Calculated properties

Co3(C2O4)(SeO3)2 (C2/m) / r2SCAN+U / unit cell volume: 418.2 Å³ / number of atoms in the cell: 34 / volume per atom: 12.30 Å³
FePtNiGa (F-43m) / MACE-MPA-0 (machine-learned potential) / unit cell volume: 218.3 Å³ / number of formula units Z: 4 / volume per atom: 13.65 Å³
tetragonal lithium manganese(III) oxide (I41/amd) / r2SCAN+U / unit cell volume (Z = 8): 295.7 Å³
Pd7Be (R32) / r²SCAN / unit cell volume (hexagonal axes, 48 atoms): 681.1 Å³ / volume per atom: 14.19 Å³
TiMoN (F222) / GGA-PBEsol / unit cell volume: 280.7 Å³ / number of atoms in the cell: 24
WHfSiGe3 (C2) / PET-OMat-S (machine-learned potential) / unit cell volume (Z = 2): 193.5 Å³ / volume per atom: 16.12 Å³
Au3SeF2 (Immm) / HSE / unit cell volume: 224.9 Å³ / number of atoms in the cell: 12
Na2Sr4(O2)5 (P-1) / r²SCAN / unit cell volume (16 atoms): 225.6 Å³
SrAu2AgGe (Imm2) / HSE / unit cell volume: 226.2 Å³ / number of formula units Z: 2
iridarsenite (iridium diarsenide) / GGA-PBEsol / unit cell volume: 208.9 Å³ / number of atoms in the cell: 12
Cd3PbTe4 (P-43m) / GGA-PBEsol / unit cell volume (Z = 1): 298.3 Å³
Zr2ZnIn3 (Cmmm) / r²SCAN / unit cell volume: 250.0 Å³ / number of atoms in the cell: 12
Y2IrNi (Fm-3m) / MACE-MPA-0 (machine-learned potential) / unit cell volume: 321.3 Å³ / number of formula units Z: 4
CuCl4 (C2/m) / vdW-DF-cx (remark: doubtful) / unit cell volume: 463.9 Å³ / number of formula units Z: 4
Cu2MgSiSe2Te2 (C2) / r2SCAN+rVV10 / unit cell volume (16 atoms): 390.6 Å³
Sc3Al (Pm-3m) / DFT-LDA / unit cell volume: 80.37 Å³ / number of formula units Z: 1